DFT results

Cs4U3PuS8 (space group R-3m) by r2SCAN+rVV10 → magnetic moment per atom 0.88 Bohr magnetons per atom